We ran r2SCAN on BiSbU (space group P4/nmm) and found that its magnetic moment is 0.00 μB per formula unit.

When Hf2IrO8Ti (space group Cmm2) is calculated with PBEsol, the magnetic moment is 0.08 μB per formula unit.